Al3Se4 [R-3m] by r2SCAN+rVV10 → minimum plasma energy over polarizations 0.70 eV, ωp,mid/ωp,max (principal values) 1, solar absorptivity of a planar surface 63 %, visible light transmittance of a film 10 nm thick 88 %, plasmonic FOM (−Re ε/Im ε) at 633 nm 0.00, 633 nm reflectivity 9 %